Calculations on Ga19K13S32 in P1, No. 1 with r2SCAN+rVV10 yield a conventional cell volume of 1551 Å³ and a number of formula units Z of 1.

With r2SCAN, we obtain for Mo5B6 in Cmmm a unit-cell volume (22 atoms) of 216.7 Å³.

Calculations on Cd2Na6O8 in R3m, No. 160 with r2SCAN+rVV10 yield a volume of the conventional unit cell (hexagonal axes, 48 atoms) of 606.2 Å³.

With PBEsol, we obtain for In2Sn7 in P-31m, No. 162 a unit cell volume (9 atoms) of 237.4 Å³.